First-principles data

| Compound | Space group | Theory | Remark | E_onset (direct absorption, α = 1/μm) [eV] | Calculated optical absorption onset relative to Eg [eV] | E_onset (direct absorption, α = 10/μm) [eV] | Direct optical absorption coefficient α at λ = 589 nm [per μm] | Ideal solar cell efficiency η (thickness L = 0.5 μm, direct absorption) [%] |
|---|---|---|---|---|---|---|---|---|
| C8H6Cl2HgN4 | P2/c | r²SCAN+rVV10 shifted to the HSE06 gap | - | 4.06 | 0.34 | 4.29 | 0.00 | 0.0 |
| K2CaSi2O5(CO3) | P6322 | r²SCAN shifted to the HSE06 gap | - | 6.98 | 1.23 | 8.64 | 0.00 | 0.0 |
| K2Ti(IO3)6 | R-3 | r²SCAN shifted to the HSE06 gap | - | 4.15 | 0.14 | 4.17 | 0.00 | 0.0 |
| CaBi6V4O20 | P-1 | r²SCAN shifted to the HSE06 gap | - | 4.09 | 0.10 | 4.32 | 0.00 | 0.0 |
| CaInF5 | C2/c | r²SCAN shifted to the HSE06 gap | - | 7.73 | 0.36 | 8.32 | 0.00 | 0.0 |
| Li2PdTeO6 | R3 | r²SCAN shifted to the HSE06 gap | - | 3.70 | 0.01 | 3.90 | 0.00 | 0.6 |
| RbHg2ScF8 | P-1 | r²SCAN shifted to the HSE06 gap | - | 5.05 | 0.66 | 6.14 | 0.00 | 0.0 |
| C10H8CdClN3S | P-1 | r²SCAN+rVV10 shifted to the HSE06 gap | - | 3.61 | 0.12 | 3.98 | 0.00 | 0.8 |
| phosphoryl nitride | P1 | r²SCAN shifted to the HSE06 gap | - | 6.90 | 0.23 | 7.43 | 0.00 | 0.0 |
| C12H20Cl2ORuS | P-1 | r²SCAN+rVV10 shifted to the HSE06 gap | - | 3.67 | 0.05 | 4.97 | 0.00 | 0.6 |
| KLiIBr | P3m1 | r²SCAN shifted to the HSE06 gap+SOC | - | 5.20 | 0.05 | 6.01 | 0.00 | 0.0 |
| BeCr2PaO6 | P1 | r²SCAN+U shifted to the HSE06 gap | - | 2.88 | 0.08 | 3.26 | 0.00 | 5.8 |
| C5H6N2O2 | Ibam | r²SCAN+rVV10 shifted to the HSE06 gap | - | 4.48 | 0.02 | 4.49 | 0.00 | 0.0 |
| C3H5KO4 | P21/c | r²SCAN+rVV10 shifted to the HSE06 gap | - | 7.01 | 0.07 | 7.35 | 0.00 | 0.0 |
| K6Si2O7 | P21/c | r²SCAN shifted to the HSE06 gap | - | 6.14 | 0.89 | 6.85 | 0.00 | 0.0 |
| Mn2FeCr3O8 | R-3m | r²SCAN+U shifted to the HSE06 gap | - | 3.05 | 0.01 | 3.25 | 0.00 | 3.9 |
| La3ScAl2O9 | P-3m1 | r²SCAN shifted to the HSE06 gap | - | 5.39 | 0.79 | 5.53 | 0.00 | 0.0 |
| Pr3BiO6 | R-3 | r²SCAN shifted to the HSE06 gap | 4f levels left out | 3.87 | 0.09 | 4.36 | 0.00 | 0.1 |
| MnAl2SeS3 | P1 | r²SCAN shifted to the HSE06 gap | - | 3.80 | 0.13 | 4.37 | 0.00 | 0.3 |
| Y2ScAlS6 | R3 | r²SCAN shifted to the HSE06 gap | - | 3.22 | 0.34 | 3.44 | 0.00 | 2.4 |
| LaFeO2(O2) | P-1 | r²SCAN+U shifted to the HSE06 gap | - | 3.72 | 0.28 | 3.92 | 0.00 | 0.5 |
| NaMg3AlMo5O20 | P-1 | r²SCAN shifted to the HSE06 gap | - | 5.33 | 0.15 | 5.56 | 0.00 | 0.0 |
| K2DyHoO4 | P2/m | r²SCAN shifted to the HSE06 gap | 4f levels left out | 5.77 | 0.22 | 5.90 | 0.00 | 0.0 |
| Ce2O2(CN2) | P63/mmc | r²SCAN shifted to the HSE06 gap | - | 3.25 | 0.04 | 3.26 | 0.00 | 2.4 |
| Na2LiTaS4 | P-42m | r²SCAN+rVV10 shifted to the HSE06 gap | - | 4.32 | 0.16 | 4.34 | 0.00 | 0.0 |
| lutetium molybdate | P-421m | r²SCAN shifted to the HSE06 gap | - | 5.16 | 0.17 | 5.50 | 0.00 | 0.0 |
| ordered NiI0.5Br1.5 | P-3m1 | r²SCAN+U+rVV10 shifted to the HSE06 gap | - | 3.21 | 0.46 | 3.49 | 0.00 | 3.0 |
| CaPdF4 | I-4m2 | r²SCAN shifted to the HSE06 gap | - | 4.14 | 0.12 | 4.36 | 0.00 | 0.0 |
| C4H6AgN3 | Pna21 | r²SCAN+rVV10 shifted to the HSE06 gap | - | 5.09 | 0.18 | 5.43 | 0.00 | 0.0 |
| NpIBrF | R3m | r²SCAN+rVV10 shifted to the HSE06 gap | - | 3.27 | 0.02 | 3.30 | 0.00 | 2.3 |
| TlHoF6 | R-3 | r²SCAN shifted to the HSE06 gap | 4f levels left out | 6.71 | 0.60 | 6.89 | 0.00 | 0.0 |
| NaCdVCl6 | P-31c | r²SCAN+U+rVV10 shifted to the HSE06 gap | - | 3.10 | 0.12 | 5.47 | 0.00 | 1.6 |